Simulation summary

Within PET-OMAD-S (machine-learned potential), monoclinic Mo$_{2}$WGeSi$_{5}$ in No. 8 is found to have a unit cell volume of 244.0 Å³ and a number of formula units Z of 2.